Calculated properties

According to DFT-r2SCAN, CaLaPtCu [F4̄3m] has a bandgap calculated with spin–orbit coupling (SOC) of 0.00 eV.
According to r²SCAN with independent particles and HSE06's gap, at long wavelengths, Ga2Se5 [C2/m] has an IPA birefringence Δn(0) in the static limit of 0.900 and an independent-particle refractive index in the long-wavelength limit of 3.16.
According to r²SCAN with HSE06's shift, amorphous Ga₂O₃-SnO₂-In₂O₃ (molar ratio 28.6:57.1:14.3) (remark: a learned potential made the glass) has a refractive index at 633 nm of 2.023.
At the vdW-DF-cx level, Lu2C [R-3m] shows a net magnetic moment μ of 0.00 Bohr magnetons per atom.
At the DFT-r2SCAN level, Zr6AuIn [Pm-3] (remark: metallic, and in good metals electrons carry most of the heat) shows a κ_e (Wiedemann–Franz, 300 K) of 15 W m-1 K-1, a B/G ratio of 1.90, a longitudinal sound velocity v_L of 4.79 km/s, a shear wave velocity of 2.66 km/s, a v_m of 2.97 km/s, a Θ_D of 317 K and a κ_min of 0.73 W m-1 K-1.
At the DFT-r2SCAN level, Cr₂VS₄ [C2/m] shows a G of 57.8 GPa, a Young's modulus of 140 GPa, a Poisson ratio of 0.21, a D_calc of 4.01 g/cm^3, a hydrostatic bulk modulus of 80.1 GPa and a Ranganathan–Ostoja-Starzewski anisotropy index of 0.19.
According to DFT-r2SCAN, Y₂PtZn₃ [Pmm2] has a volume per atom of 20.0 Å³/atom.
According to DFT-r2SCAN, HfTi₂TaAu₂N₂ [P2₁/m] has a net magnetic moment μ of 0.00 Bohr magnetons per atom.